DFT results

formula & space group & method & result \\
\hline
Be$_2$GeSiAs$_4$ & P2$_1$ & r2SCAN+rVV10 & cell volume 613.8 Å³; number of formula units Z 4; volume per atom 19.18 Å³ \\
MgGa$_2$Se$_4$ & I$\bar{4}$2m & DFT (PBE) & cell volume (Z = 2) 365.9 Å³; volume per atom 26.14 Å³ \\
W$_4$ReAlSi$_4$ & P4/nmm & r2SCAN meta-GGA & cell volume (Z = 2) 280.4 Å³; volume per atom 14.02 Å³ \\
GaAlSbP & Pm & DFT (PBEsol) & cell volume 389.0 Å³; number of formula units Z 4 \\